Calculated properties

When HfRu2Al10 (Cmcm) is calculated with r2SCAN, the intraband plasma frequency is 1.93 eV, the RMS Fermi velocity is 3.41 ×10⁵ m/s, the interconnect figure of merit ρλ is 48.2 ×10⁻¹⁶ Ω m², the min. plasma freq. is 1.83 eV, the maximum plasma frequency is 2.12 eV and the ρ × λ (best axis) is 43.3 ×10⁻¹⁶ Ω m². We ran r2SCAN on hexagonal Hg₄OF₆ (P6₃mc) and found that its frequency of the most intense IR-active phonon is 378 1/cm, its I_IR of the strongest band is 594 km/mol, its IR intensity summed over all modes is 3163 km/mol and its maximum polar LO phonon wavenumber is 520 1/cm. When orthorhombic VTiTbN₄ (Pna2₁) is calculated with r2SCAN, the formation energy is -1.54 eV/atom. When tetragonal Sr₄GeTe₅ (I4) is calculated with r2SCAN, the n_o is 2.642 and the refractive index for polarisation parallel to the c-axis is 2.504. When monoclinic ReTi₂S₃Se₃ (Cm) is calculated with r²SCAN+SOC (remark: doubtful: it includes the strain energy of another functional's geometry), the formation energy is -1.01 eV/atom. When the tetragonal Cu₂Bi₂O₂TeS (101) surface (P4mm) (outermost layer Te, subsurface O, from the bulk band edges) is calculated with r2SCAN, the surface ionisation energy is 4.92 eV. When a bilayer of PtSe₂ is calculated with r²SCAN+rVV10, the normal traction–separation stiffness is 40.0 GPa/nm, the shear-mode force constant per unit area is 36.0 GPa/nm and the interlayer distance between facing atomic planes is 2.796 Å. When an interstitial Pt atom (Ptᵢ) in glassy Si₃N₄ is calculated with HSE06 (remark: this method missed its lab check in oxides; a learned potential made the glass), the site-to-site standard deviation of the vertical transition level (+2 → +1) relative to the valence band maximum is 0.55 eV, the site-to-site standard deviation of the vertical transition level (+1 → 0) relative to the valence band maximum is 0.44 eV, the site-to-site standard deviation of the vertical transition level (0 → +1) relative to the valence band maximum is 0.18 eV and the site-to-site standard deviation of the vertical transition level (-1 → 0) relative to the valence band maximum is 0.43 eV. When Y6BiAs5 (C2/m) is calculated with r²SCAN+rVV10, the formation energy is -1.69 eV/atom. When Cu3(PO4)2 (P-1) is calculated with r2SCAN, the E_hull is 0.0 meV atom⁻¹, the energy of cohesion is 4.84 eV/atom and the mass per unit volume is 4.44 g/cc. We ran r²SCAN and r²SCAN+rVV10 on hexagonal Rb₂Se₂ (P-62m) and found that its maximum polar LO phonon wavenumber is 137 1/cm. We ran r2SCAN on monoclinic Zn₂AuCa₈ (Cm) and found that its calculated VBM–CBM gap is 0.00 eV.